DFT results

Zn2(AsO4)(OH) (P-1, no. 2) by r2SCAN => number of electrons in occupied 4p states per As atom 1.2, centroid of the occupied As 4p PDOS (E_VBM = 0) -4.83 eV, number of electrons in occupied 2p states per O atom 5.1, centroid of the occupied O 2p PDOS (E_VBM = 0) -2.79 eV
KAgCO3 (potassium silver carbonate) (Pcca, no. 54) by r2SCAN => energy above the convex hull 0.0 meV per atom, atomization energy per atom 4.73 eV/atom, crystal density 3.99 g/cm3; vs experimental value: KAgCO3 (phase not stated): density = 3.769 g/cm³
Sc2Pd2In (Immm, no. 71) by r2SCAN => scandium electric field gradient (Vzz) 1.08 ×10²¹ V/m², EFG asymmetry parameter η at the Sc site 0.53, modulus of the scandium nuclear quadrupole coupling e²Qq/h 5.73 MHz, Sc NQR frequency ν_NQR (highest line) 1.19 MHz, palladium electric field gradient (Vzz) 14.2 ×10²¹ V/m², EFG asymmetry parameter η at the Pd site 0.15
K2FeCl2F2 (C2/m, no. 12) by r2SCAN+U => number of electrons in occupied 2p states per F atom 5.7, centroid of the occupied F 2p PDOS (E_VBM = 0) -3.92 eV